First-principles data

At the r2SCAN level, tetragonal GaZn<sub>2</sub>Rh<sub>4</sub>Mg [P4/mmm, #123] shows a mean Mg Bader volume of 4.9 Å³, a mean Rh Bader volume of 17.8 Å³, a mean Zn Bader volume of 11.0 Å³ and a mean Ga Bader volume of 10.9 Å³.
According to HSE06, Li on Al's site next to Y on Al's site in wurtzite AlN [P63mc] has an association energy (isolated defects minus complex) for Li<sub>Al</sub>′ + Y<sub>Al</sub><sup>×</sup> -> (Li<sub>Al</sub>-Y<sub>Al</sub>)′ of 0.29 eV and an association energy (isolated defects minus complex) for Li<sub>Al</sub>′′ + Y<sub>Al</sub><sup>×</sup> -> (Li<sub>Al</sub>-Y<sub>Al</sub>)′′ of 0.18 eV.
At the r2SCAN+rVV10 with HSE06 band edges level, the tungsten self-interstitial in 3R-WSe<sub>2</sub> [R3m, #160] (remark: further charges may be stable) shows a transition level ε(2+/1+) measured from the VBM of 0.39 eV, a transition level ε(2+/1+) measured down from the CBM of 1.16 eV, a transition level ε(1+/0) measured from the VBM of 0.88 eV and a transition level ε(1+/0) measured down from the CBM of 0.66 eV.
According to r2SCAN, FeNiPd2As2 [P-4m2] has a largest atom-resolved magnetic moment of 1.78 μ_B, a net magnetization of 0.00 T, a magnitude of the spin polarization at the Fermi level of 0.00 % and an energy of the lowest non-ferromagnetic order relative to the ferromagnetic state of -64 meV per magnetic atom.